DFT results

[DFT (r2SCAN)] Heusler GaTiNi2, (111) slab, top layer a half-occupied layer of Ni, then Ti and, on the other side, top layer a half-occupied layer of Ni, then Ga: mean surface energy = 2.22 J/m², mean tensile surface stress averaged over directions = 1.9 N/m